MgNbZn₆ in No. 123
functional: DFT-r2SCAN
bulk modulus: 96 GPa

BaFeCoP₂O₈ in No. 146
functional: DFT-r2SCAN
net magnetic moment: 0.5 μB per atom

SnBSe₃ in No. 1
functional: DFT-HSE06
calculated band gap: 1.3 eV

Y₂Ni₃IrGe₄ in No. 115
functional: DFT-r2SCAN
shear modulus: 60.2 GPa
Young's modulus: 158 GPa
Poisson ratio: 0.31
density: 8.61 g/cm³
hydrostatic bulk modulus: 137 GPa
universal anisotropy index: 0.48

VCrCo₂ in No. 123
functional: DFT-r2SCAN
net magnetic moment: 1.2 μB per atom

Co₃Te₈ in No. 148
functional: DFT-r2SCAN
states at Fermi level with spin-orbit coupling: 0.19 per eV per atom

calcium metasilicate in No. 15
functional: DFT-r2SCAN
electron mass (at 25° from [10−1]): 0.43 m_e
electron mass (along b): 0.48 m_e
electron mass (at 10° from [101]): 0.54 m_e

HfNi₁₅Sn₄ in No. 123
functional: DFT-r2SCAN
calculated band gap with spin-orbit coupling: 0.00 eV

Rb₃HgPd₂F₉ in No. 164
functional: DFT-r2SCAN
nearest neighbours (Pd–F): 2.15 Å
nearest neighbours (Hg–F): 2.27 Å
nearest neighbours (Rb–F): 3.07 Å

CdGaSbSe in No. 160, n-type conduction
functional: r2SCAN+SOC
remark: The undoped crystal's own electrons and holes change the coefficient by 10 μV/K or more up to 10¹⁸ per cm³ at 900 K, and the second set's often at heavier doping and lower temperature too. Those values hang on the gap, and on giving electrons and holes the same relaxation time. r2SCAN usually makes a gap too narrow. HSE06 gives these bands a gap of 0.74 eV
highest power factor over relaxation time (300 K): 0.89 ×10¹⁰ W/(m K² s)
highest power factor over relaxation time (600 K): 5.3 ×10¹⁰ W/(m K² s)
highest power factor over relaxation time (900 K): 18 ×10¹⁰ W/(m K² s)

RhPd₂Pt₂ in No. 12
functional: r2SCAN+SOC
magnetic anisotropy constant: 3.44 MJ/m³
magnetic anisotropy energy: 1.6 meV per magnetic atom
magnetic anisotropy field: 20 T
magnetic hardness parameter: 4.86
bound on the energy product: 36 kJ/m³
spin magnetisation: 0.43 T

Na2AgUS4 in P2/m
functional: DFT-r2SCAN
nearest neighbours (U–S): 2.54 Å
nearest neighbours (Ag–S): 2.67 Å
nearest neighbours (Na–S): 2.79 Å

SrPd₃Zn₉ in No. 12
functional: DFT-r2SCAN
volume: 16 Å³ per atom

Cr₄Mn₃ in No. 139
functional: DFT-r2SCAN
mean Bader charge (Cr): 0.05 e
mean Bader charge (Mn): -0.06 e

augelite Al₂(PO₄)(OH)₃, n-type conduction
functional: HSE06+SOC
highest power factor over relaxation time (300 K): 2.9 ×10¹⁰ W/(m K² s)
highest power factor over relaxation time (600 K): 8.1 ×10¹⁰ W/(m K² s)
highest power factor over relaxation time (900 K): 15 ×10¹⁰ W/(m K² s)

Zr₅TiPt₄Ni₂ in No. 6
functional: DFT-PBEsol
mean distance from Ti to its 11 nearest neighbours: 2.887 Å
mean distance from Zr to its 11 nearest neighbours: 2.988 Å